{"compound": "SrCuZn2F8", "space_group": "Cmmm, No. 65", "method": "r²SCAN+U", "ΔE_hull [meV/atom]": 87, "crystallographic density D_x [g/cc]": 4.50}
{"compound": "Ga2TiO5", "space_group": "C2/c, No. 15", "method": "DFT-r2SCAN", "stiffness matrix element C46 [GPa]": 16.8}
{"compound": "V2SiO5", "space_group": "Fddd", "method": "DFT-HSE06", "highest V on-site moment magnitude within atom-centered spheres [μB]": 1.50}
{"compound": "Hf3FeRu4", "space_group": "P4/mmm", "method": "DFT-r2SCAN", "ε″ (interband, 3 eV)": 21, "ε″ (interband, 5 eV)": 12}